| Compound | Symmetry | Method | Result |
|---|---|---|---|
| tetragonal Pd7SnSb2 | I4/mmm | DFT (r2SCAN) | interband ε2 (3 eV) 9.3; interband ε2 (5 eV) 6.0 |
| Pd3Zn | I4/mmm | DFT (r2SCAN) | interband ε2 (0.5 eV) 71; interband ε2 (0.75 eV) 53; interband ε2 (1 eV) 56; interband ε2 (1.25 eV) 48; interband ε2 (1.5 eV) 29; interband ε2 (2 eV) 20 |
| TiCuAgZn | F-43m | DFT (r2SCAN) | interband ε2 (3 eV) 9.4; interband ε2 (5 eV) 7.4 |
| tetragonal Y5Ir2Au | I4/mcm | DFT (r2SCAN) | interband ε2 (3 eV) 9.8; interband ε2 (5 eV) 6.3 |
| YAsSe | Pnma | DFT (r2SCAN) | interband ε2 (3 eV) 7.5; interband ε2 (5 eV) 10 |
| rhombohedral Rh2Cu2Zn3 | R-3m | DFT (r2SCAN) | interband ε2 (0.5 eV) 76; interband ε2 (0.75 eV) 46; interband ε2 (1 eV) 29; interband ε2 (1.25 eV) 19; interband ε2 (1.5 eV) 17; interband ε2 (2 eV) 17 |
| tetragonal Mn5Co | P4/mmm | DFT (r2SCAN) | interband ε2 (3 eV) 16; interband ε2 (5 eV) 9.0 |
| YMgPtZn | F-43m | DFT (r2SCAN) | interband ε2 (0.5 eV) 73; interband ε2 (0.75 eV) 52; interband ε2 (1 eV) 24; interband ε2 (1.25 eV) 12; interband ε2 (1.5 eV) 7.8; interband ε2 (2 eV) 4.6 |
| YRh5 | P6/mmm | DFT (r2SCAN) | interband ε2 (0.5 eV) 120; interband ε2 (0.75 eV) 83; interband ε2 (1 eV) 53; interband ε2 (1.25 eV) 36; interband ε2 (1.5 eV) 33; interband ε2 (2 eV) 21 |
| hexagonal NdAgSn | P63mc | DFT (r2SCAN) | interband ε2 (3 eV) 13; interband ε2 (5 eV) 7.6 |
| tetragonal Y2Pd4SnGe3 | P-4m2 | DFT (r2SCAN) | interband ε2 (0.5 eV) 44; interband ε2 (0.75 eV) 25; interband ε2 (1 eV) 24; interband ε2 (1.25 eV) 21; interband ε2 (1.5 eV) 23; interband ε2 (2 eV) 9.6 |
| tetragonal Sc5CoPd4 | P4/mmm | DFT (r2SCAN) | interband ε2 (0.5 eV) 36; interband ε2 (0.75 eV) 26; interband ε2 (1 eV) 19; interband ε2 (1.25 eV) 13; interband ε2 (1.5 eV) 9.0; interband ε2 (2 eV) 7.3 |
| tetragonal SrAuZnGe2 | I-4m2 | DFT (r2SCAN) | interband ε2 (0.5 eV) 15; interband ε2 (0.75 eV) 18; interband ε2 (1 eV) 15; interband ε2 (1.25 eV) 15; interband ε2 (1.5 eV) 18; interband ε2 (2 eV) 15 |
| tetragonal MgNbIr2 | P4/mmm | DFT (r2SCAN) | interband ε2 (3 eV) 17; interband ε2 (5 eV) 13 |
| cubic HfIrPdZn | F-43m | DFT (r2SCAN) | interband ε2 (0.5 eV) 40; interband ε2 (0.75 eV) 45; interband ε2 (1 eV) 40; interband ε2 (1.25 eV) 24; interband ε2 (1.5 eV) 13; interband ε2 (2 eV) 10 |
| rhombohedral Ti5Si | R32 | DFT (r2SCAN) | interband ε2 (0.5 eV) 40; interband ε2 (0.75 eV) 37; interband ε2 (1 eV) 41; interband ε2 (1.25 eV) 39; interband ε2 (1.5 eV) 32; interband ε2 (2 eV) 29 |
| orthorhombic Sc2AuN | Cmcm | DFT (r2SCAN) | interband ε2 (0.5 eV) 42; interband ε2 (0.75 eV) 24; interband ε2 (1 eV) 20; interband ε2 (1.25 eV) 13; interband ε2 (1.5 eV) 11; interband ε2 (2 eV) 9.2 |
| tetragonal Sr2Cu3ZnSb4 | P-4m2 | DFT (r2SCAN) | interband ε2 (3 eV) 16; interband ε2 (5 eV) 7.4 |
| orthorhombic MgRhIn2 | Cmcm | DFT (r2SCAN) | interband ε2 (3 eV) 17; interband ε2 (5 eV) 6.5 |
| brownmillerite-type Sr2Co2O5 | Ima2 | r2SCAN+U | interband ε2 (3 eV) 3.8; interband ε2 (5 eV) 1.6 |
| tetragonal TaPd9In2 | P4/mmm | DFT (r2SCAN) | interband ε2 (3 eV) 15; interband ε2 (5 eV) 6.2 |
| orthorhombic Hf3Rh4Ge2Si2 | Immm | DFT (r2SCAN) | interband ε2 (3 eV) 14; interband ε2 (5 eV) 9.1 |
| SrIrIn3 | Imma | DFT (r2SCAN) | interband ε2 (3 eV) 15; interband ε2 (5 eV) 4.8 |
| La2PtGa2 | C2/m | DFT (r2SCAN) | interband ε2 (3 eV) 7.6; interband ε2 (5 eV) 7.7 |